Calculated properties

r2SCAN, averaged at 300 K gives tetragonal CdF<sub>2</sub>I<sub>2</sub>K<sub>2</sub> (I4/mmm, No. 139) a mean hole mass of 2.42 mₑ. r2SCAN, averaged at 300 K predicts that tetragonal In<sub>2</sub>MgS<sub>4</sub> (I-4, No. 82) has a mean hole mass of 1.53 mₑ. a calculation of effective masses (r2SCAN on HSE06+D3's structure, without spin-orbit coupling) predicts that AlGeSe (P-3m1) has a mean hole mass of 0.39 mₑ, a density-of-states mass of the electrons of 1.43 mₑ, an electron mass in the lightest direction of 0.32 mₑ, an electron mass in the heaviest direction of 0.51 mₑ, an electrons' distance to the next band at their edge of 0.44 eV and a density-of-states mass of the holes of 1.55 mₑ. r2SCAN+D4, averaged at 300 K predicts that Ag2HgSI2 (Cmc21) has a mean hole mass of 1.83 mₑ.